DFT results

Compound	Space group	Theory	Result	lab value
TaRhIrZn	I-4m2	r2SCAN	ΔE_hull 0.0 meV atom⁻¹; atomization energy per atom 6.16 eV/atom; DOS at EF 0.27 per eV per atom; unrenormalised electronic heat capacity coefficient 2.56 mJ/(mol K²); calculated density 15.32 g/cm³; spin-orbit-corrected formation energy per atom -0.658 eV/atom	-
AuMgGe	F-43m	r2SCAN	ΔE_hull 50 meV atom⁻¹; atomization energy per atom 3.36 eV/atom; DOS at EF 0.34 per eV per atom; unrenormalised electronic heat capacity coefficient 2.43 mJ/(mol K²); calculated density 8.22 g/cm³; spin-orbit-corrected formation energy per atom -0.382 eV/atom	-
RhZr4Ge	I422	r2SCAN	ΔE_hull 36 meV atom⁻¹; atomization energy per atom 6.01 eV/atom; DOS at EF 0.81 per eV per atom; unrenormalised electronic heat capacity coefficient 11.46 mJ/(mol K²); calculated density 7.55 g/cm³	-
Ca3LiCs4Br12	Im-3m	r2SCAN+rVV10	ΔE_hull 48 meV atom⁻¹; atomization energy per atom 3.49 eV/atom; DOS at EF 0.65 per eV per atom; unrenormalised electronic heat capacity coefficient 30.8 mJ/(mol K²); calculated density 3.85 g/cm³	-
Y8C3OSe4	R-3m	r2SCAN	ΔE_hull 23 meV atom⁻¹; atomization energy per atom 6.00 eV/atom; DOS at EF 0.25 per eV per atom; unrenormalised electronic heat capacity coefficient 9.6 mJ/(mol K²); calculated density 5.68 g/cm³	-
Cr2Nb4Si5	Ibam	r2SCAN	ΔE_hull 21 meV atom⁻¹; atomization energy per atom 5.62 eV/atom; DOS at EF 0.56 per eV per atom; unrenormalised electronic heat capacity coefficient 14.6 mJ/(mol K²); calculated density 6.42 g/cm³	density 6.41 g/cm³ (Si5V6 type, X-ray density, X-ray diffraction)
Fe2Co	P-3m1	r2SCAN	ΔE_hull 6 meV atom⁻¹; atomization energy per atom 4.84 eV/atom; DOS at EF 0.39 per eV per atom; unrenormalised electronic heat capacity coefficient 2.76 mJ/(mol K²); calculated density 8.27 g/cm³	-
Zr5InPb3	P63/mcm	r2SCAN	ΔE_hull 0.0 meV atom⁻¹; atomization energy per atom 4.78 eV/atom; DOS at EF 0.58 per eV per atom; unrenormalised electronic heat capacity coefficient 12.33 mJ/(mol K²); calculated density 9.59 g/cm³; spin-orbit-corrected formation energy per atom -0.421 eV/atom	-
Rh6SrGe3Si	P-6m2	r2SCAN	ΔE_hull 0.0 meV atom⁻¹; atomization energy per atom 5.38 eV/atom; DOS at EF 0.39 per eV per atom; unrenormalised electronic heat capacity coefficient 10.2 mJ/(mol K²); calculated density 9.30 g/cm³	-
Al9Ir3Sc2	Cmcm	r2SCAN	ΔE_hull 0.0 meV atom⁻¹; atomization energy per atom 5.31 eV/atom; DOS at EF 0.33 per eV per atom; unrenormalised electronic heat capacity coefficient 10.9 mJ/(mol K²); calculated density 6.80 g/cm³; spin-orbit-corrected formation energy per atom -0.891 eV/atom	-
Sr3LaPt8	R3m	r2SCAN	ΔE_hull 2 meV atom⁻¹; atomization energy per atom 5.56 eV/atom; DOS at EF 0.88 per eV per atom; unrenormalised electronic heat capacity coefficient 24.8 mJ/(mol K²); calculated density 13.63 g/cm³; spin-orbit-corrected formation energy per atom -0.967 eV/atom	-
Au2NiSr6	R-3	r2SCAN	ΔE_hull 87 meV atom⁻¹; atomization energy per atom 2.80 eV/atom; DOS at EF 0.59 per eV per atom; unrenormalised electronic heat capacity coefficient 12.51 mJ/(mol K²); calculated density 4.48 g/cm³; spin-orbit-corrected formation energy per atom -0.320 eV/atom	-